{"formula": "Sc₃Mn₂PdGe₃", "sg": "Amm2, #38", "case": "(010) facet, film thickness 22.5 Å", "xc": "HSE03", "remark": "not the ground state; doubtful", "work function φ [eV]": 3.47}
{"formula": "Sb2SiTe4", "sg": "R-3m", "xc": "r²SCAN+rVV10", "remark": "has imaginary modes", "largest imaginary phonon frequency [1/cm]": -23}
{"formula": "Fdd2 Y3Ge5(010) on I4/mmm TiGa3(112)", "xc": "r²SCAN+rVV10", "separation work [J/m2]": 1.79, "shortest distance across the interface [angstrom]": 2.61, "contact potential across the interface [eV]": -0.31}
{"formula": "KBiCrCl6", "sg": "C2/c", "xc": "r²SCAN+U+rVV10", "net magnetization [Bohr magnetons per atom]": 0.44}